DFT results

| compound | symmetry | functional | hyperbolic bandwidth [eV] | mean imaginary dielectric constant ε₂ due to interband transitions at wavelengths of 800 to 2500 nm |
|---|---|---|---|---|
| Mg₅PtZn₄ | P4/mmm | r2SCAN | 0.00 | 76 |
| Ca₂Pd₃Sr₂ | C2/m | r2SCAN | 0.00 | 27 |
| Cu₃MgY₂ | P3̄m1 | r2SCAN | 0.00 | 33 |
| MgPtZn | Amm2 | r2SCAN | 0.00 | 38 |
| PtSnSi | R-3m | r2SCAN | 0.00 | 40 |
| In₅Y₃ | Cmmm | r2SCAN | 0.00 | 43 |
| Cu₉HfIn₂ | R3̄m | r2SCAN | 0.00 | 59 |
| Fe2MnSi | P4/mmm | r2SCAN | 0.00 | 46 |
| HfMgSc | P4/nmm | r2SCAN | 0.00 | 47 |
| Ca₂Rh₃Zr | Cmmm | r2SCAN | 0.00 | 29 |
| Ga₃Rh₂Sc₂ | C2/m | r2SCAN | 0.00 | 35 |
| Ba3Cu4Zn2 | C2/m | r2SCAN | 0.00 | 38 |
| NSSc₄ | C2/m | r2SCAN | 0.00 | 30 |
| Au₂CaIn₂Mg₂ | R3̄m | r2SCAN | 0.00 | 33 |
| LaPt₂SiSn | P4/nmm | r2SCAN | 0.00 | 25 |
| AlGa₈Zn₆ | P3̄1m | r2SCAN | 0.00 | 61 |